| formula | symmetry | system | method | result |
|---|---|---|---|---|
| tetragonal Rb₂NbSeCl₅ | I4mm, No. 107 | at 6 GPa | GGA-PBEsol | theoretical smallest direct gap 1.062 eV |
| monoclinic SbAsSe₃ (010) | P2₁/c, No. 14 | - | HSE06, as a correction to r2SCAN+rVV10 | surface ionisation energy (IE) of the most stable crystal face calculated with HSE06 5.24 eV; surface HSE06 electron affinity 3.90 eV |
| MgVO2 | R-3m | - | r2SCAN+U | in-plane (ab) hole effective mass 3.7 m₀; hole effective mass along c 17 m₀ |
| triclinic C₁₅H₁₄BrCuN₃O₂ | P-1, No. 2 | - | r2SCAN+rVV10 | μ_Cu 0.62 μB; μ_Br 0.04 μB |
| monoclinic Ta₂Te₃ | C2/m, No. 12 | - | r2SCAN+rVV10 | bulk resistivity times mean free path along the axis where the product is largest 99.6 ×10⁻¹⁶ Ω m² |
| trigonal MgHf₂P₃ | P-3m1, No. 164 | - | r²SCAN | CIE 1976 lightness 66; CIELAB red-green coordinate a* -3; CIELAB yellow-blue coordinate b* -3; CIELAB chroma C* 4 |
| cubic NaAg₂AlCl₆ | Fm-3m, No. 225 | - | r²SCAN | electron effective mass m* 0.41 m₀ |
| hexagonal Mg₃Pd (11-20) | P6₃/mmc, No. 194 | 11.5 Å thick film | r2SCAN+SOC | work function Φ 3.9 eV |